[r2SCAN+rVV10 shifted to the HSE06 gap] C16H4N2S2F6 (P-1): theoretical E_onset − Eg = 0.05 eV, direct optical absorption onset E_onset at 10 μm⁻¹ = 3.00 eV, α_direct at λ = 589 nm = 0.00 per μm
[r2SCAN+rVV10] Fm-3m Co(110) on Fd-3m ZnFe2O4(110) (remark: this method failed a lab check: work of separation): work per unit area to separate the interface into two free surfaces = 2.28 J m-2
[PBEsol] calcium ferrate(VI) (CaFeO4) (I4_1/a, no. 88): lowest ω_opt(Γ) (< 0 if imaginary) = 114.0 cm-1
[Boltzmann equation in r2SCAN] zinc aluminate spinel, temperature: 300: r²SCAN-calculated mean κph at 300 K = 29.2 W/m·K, smallest principal value of the lattice thermal conductivity tensor at 300 K from the Boltzmann transport equation with r²SCAN = 29.19 W/m·K, highest-to-lowest directional ratio of lattice thermal conductivity κl at 300 K obtained by solving the BTE with r2SCAN force constants = 1.00, mean ratio of phonon line width to phonon frequency at 300 K (DFT-BTE, r2SCAN) = 0.80 %, wave-like tunneling fraction of the lattice thermal conductivity at 300 K from the Boltzmann transport equation with r2SCAN = 3.32 %; vs observed: thermal conductivity = 27.3 W/(m K) (ceramic, 97.0% dense, xenon flash)
[r2SCAN] Al2CaF8 (C2/c, no. 15): zz component of the Ca electric-field-gradient tensor in its principal axis system = -4.14 ×10²¹ V/m², EFG asymmetry parameter η at the Ca site = 0.06, magnitude of CQ(Ca) = 4.08 MHz, max. NQR freq. (Ca) = 0.874 MHz
[r2SCAN] L11 CuNi (R-3m, no. 166): CIELAB lightness L* = 84, colour parameter a* = 0.00, CIELAB yellow-blue coordinate b* = 4, CIELAB chroma C* = 4
[r2SCAN] SnPtMg (F-43m, no. 216): mean atomic volume = 21 Å3/atom
[HSE06 + SOC] Ag2GeTe2S (Cmc2_1, no. 36), electrons in the conduction band: S (300 K, doping 1e+18 cm⁻³) = -245 uV/K, S (300 K, doping 1e+19 cm⁻³) = -90 uV/K, S (300 K, doping 1e+20 cm⁻³) = -71 uV/K, S (300 K, doping 1e+21 cm⁻³) = -45 uV/K
[mBEEF] SnPb4STe4 (R-3m, no. 166): theoretical energy band gap = 0.6 eV
[HSE06] Be2TeS (I-42d, no. 122), Al_Be (remark: further charges may be stable): (+/−) thermodynamic transition level above the valence band edge = 2.83 eV, (+/−) thermodynamic transition level below the conduction band edge = 0.16 eV
[r2SCAN with HSE06 band edges] cubic stannic oxide (Pa-3, no. 205), S_O (remark: further charges may be stable): ZPL position for hole capture by a center of charge 0 = 1.96 eV, lattice reorganization energy λ (h⁺ capture, initial q = 0) = 0.95 eV, avg. phonon energy (h⁺ capture at q = 0) = 41 meV, lower-bound Huang-Rhys factor for capture of a hole by the defect with charge 0 = 23.1, classical hole capture barrier (q = 0) = 0.26 eV, peak emission energy Eem for hole capture at charge 0 (if radiative) = 1.00 eV
[HSE06 + SOC] β-NaFeO2-type lithium indium sulfide, electrons in the conduction band: S (300 K, doping 1e+18 cm⁻³) = -352 uV/K, S (300 K, doping 1e+19 cm⁻³) = -167 uV/K, S (300 K, doping 1e+20 cm⁻³) = -48 uV/K